| Formula | Symmetry | Method | Unit cell volume (2 atoms) [Å³] |
|---|---|---|---|
| ZrTe | P6̄m2, No. 187 | r2SCAN+rVV10 | 47.98 |